DFT results

With r2SCAN+rVV10, we obtain for CsLiBi2Se4 (space group Cmcm, orthorhombic) a centroid of the occupied Se 4p PDOS (E_VBM = 0) of -1.74 eV.

With r2SCAN+rVV10, we obtain for Cs3Tm11Te18 (space group C2/m, monoclinic) a centroid of the occupied Te 5p PDOS (E_VBM = 0) of -2.00 eV.

Calculations on auerbakhite (Tl2MnAs2S5) with r2SCAN yield a centroid of the occupied As 4s PDOS (E_VBM = 0) of -10.97 eV, a 4p orbital population per As atom (occupied states) of 2.8, a 3p orbital population per S atom (occupied states) of 4.6 and a centroid of the occupied S 3p PDOS (E_VBM = 0) of -2.98 eV.

Calculations on RbFeNbS3 (space group P2_1/m, monoclinic) with r2SCAN yield a centroid of the occupied S 3p PDOS (E_VBM = 0) of -3.85 eV.

With r2SCAN+rVV10, we obtain for SrEuMnSe3 (space group Cmcm, orthorhombic) a centroid of the occupied Se 4p PDOS (E_VBM = 0) of -3.69 eV.

Calculations on cubic GeV4S8 with r2SCAN yield a centroid of the occupied S 3p PDOS (E_VBM = 0) of -3.53 eV.

Calculations on Cu2HfTe3 (space group P2_1/m, monoclinic) with r2SCAN+rVV10 yield a centroid of the occupied Te 5p PDOS (E_VBM = 0) of -3.43 eV.

With r2SCAN, we obtain for LaCu3Se3 (space group P-31m) a centroid of the occupied Se 4p PDOS (E_VBM = 0) of -3.70 eV.

With r2SCAN+U+rVV10, we obtain for Fe2SnCl8 (space group C2/m, monoclinic) a centroid of the occupied Cl 3p PDOS (E_VBM = 0) of -2.30 eV.

With r2SCAN+rVV10, we obtain for Cs2NaLuAs2 (space group Ibam, orthorhombic) a centroid of the occupied As 4s PDOS (E_VBM = 0) of -9.19 eV, a 4p orbital population per As atom (occupied states) of 4.4 and a centroid of the occupied As 4p PDOS (E_VBM = 0) of -1.06 eV.

With r2SCAN+rVV10, we obtain for CsHoCdTe3 (space group Cmcm, orthorhombic) a centroid of the occupied Te 5s PDOS (E_VBM = 0) of -10.52 eV, a 5p orbital population per Te atom (occupied states) of 4.9 and a centroid of the occupied Te 5p PDOS (E_VBM = 0) of -1.85 eV.

With r2SCAN+rVV10, we obtain for Ba2AlSiP (space group P2_1/m, monoclinic) a centroid of the occupied P 3p PDOS (E_VBM = 0) of -1.74 eV.

With r2SCAN+rVV10, we obtain for CdSb2S3Br2 (space group C2/m, monoclinic) a centroid of the occupied S 3p PDOS (E_VBM = 0) of -2.47 eV, a 4p orbital population per Br atom (occupied states) of 5.6 and a centroid of the occupied Br 4p PDOS (E_VBM = 0) of -2.28 eV.

Calculations on Cs4TlSbCl12 (space group I41/amd) with r2SCAN+rVV10 yield a centroid of the occupied Sb 5s PDOS (E_VBM = 0) of -11.03 eV, a 5p orbital population per Sb atom (occupied states) of 2.2, a 3p orbital population per Cl atom (occupied states) of 5.5 and a centroid of the occupied Cl 3p PDOS (E_VBM = 0) of -1.67 eV.

Calculations on Na2Rh2NpS6 (space group C2/m, monoclinic) with r2SCAN yield a centroid of the occupied S 3p PDOS (E_VBM = 0) of -3.02 eV.

Calculations on CuMnScSe3 (space group P2_1/m, monoclinic) with r2SCAN yield a centroid of the occupied Se 4p PDOS (E_VBM = 0) of -3.39 eV.